First-principles data

Q: What does r²SCAN+rVV10 give for monoclinic K1 Se4 Si1 Y1 (P2<sub>1</sub>, monoclinic)?
A: The field gradient Vzz (Si) is -0.80 ×10²¹ V/m² and the field gradient's asymmetry (Si) is 0.67.

Task: estimate the r²SCAN+U result for tetragonal manganese gallium tantalum oxide MnGaTaO<sub>6</sub> (P4<sub>2</sub>nm, tetragonal) (for T = 300 K).
Answer: frequency below which heat is carried (50%) 65 cm-1 and frequency below which heat is carried (90%) 211 cm-1

Task: estimate the SCAN result for tetragonal La-Ti-Pt-Al compound LaTiPt<sub>2</sub>Al (I-4m2, tetragonal) (lattice parameters set to SrTiPt<sub>2</sub>Al values).
Answer: calculated band gap 0.00 eV

Task: estimate the DFT (r2SCAN) result for TaTiCo6 (P4/mmm).
Answer: formation energy -0.08 eV/atom

Q: What does DFT (LDA) give for Cd substituting for Zn (site 4 of 5) in ZnO (P3m1) (1 in 15) (remark: doubtful: it includes the strain energy of another functional's geometry)?
A: The substitution energy is 1.25 eV.

Q: What does r²SCAN+SOC give for electrons in cinnabar (HgS) (P3221)?
A: The Seebeck coefficient at 600 K (doping 1e+18 per cm³) is -514 μV/K, the Seebeck coefficient at 600 K (doping 1e+19 per cm³) is -317 μV/K, the Seebeck coefficient at 600 K (doping 1e+20 per cm³) is -140 μV/K and the Seebeck coefficient at 600 K (doping 1e+21 per cm³) is -64 μV/K.

Q: What does r²SCAN+rVV10 with HSE06 band edges give for a P4/nmm lanthanum copper oxysulfide (001)/Pnma AlO<sub>2</sub>H(100) junction?
A: The valence offset (film less substrate) is 3.51 eV and the conduction offset (film less substrate) is -1.48 eV.

Q: What does DFT (r2SCAN) give for orthorhombic Mn-Ru compound Mn<sub>5</sub>Ru<sub>3</sub> (Cmmm, orthorhombic)?
A: The electrons per atom (filled shells, Mn 3d) is 5.6, the band centre from the Fermi level (filled shells, Mn 3d) is -2.99 eV, the electrons per atom (filled shells, Ru 4d) is 7.5 and the band centre from the Fermi level (filled shells, Ru 4d) is -2.57 eV.

Q: What does DFT (r2SCAN) give for monoclinic Ta-Mo compound TaMo<sub>9</sub> (P2<sub>1</sub>/m, monoclinic)?
A: The mean Bader basin volume (Ta) is 15.0 Å³ and the mean Bader basin volume (Mo) is 15.9 Å³.

Task: estimate the DFT (r2SCAN) result for Ba8PdPtAu2 (P2/m).
Answer: bulk modulus 20 GPa

Task: estimate the DFT (r2SCAN) result for tetragonal Mo1 Na1 O8 Pu1 S1 (I-4, tetragonal).
Answer: effective density of valence states at 300 K 1.8e+21 per cm³, distance to the next valence band of its spin 0.18 eV and distance to the valence top of the other spin 2.89 eV

Q: What does r²SCAN+rVV10 give for La2Ni2Se5 (P21/m)?
A: The largest atomic moment is 1.25 μB, the magnetisation is 0.00 T and the size of the spin polarisation at Fermi level is 0.00 %.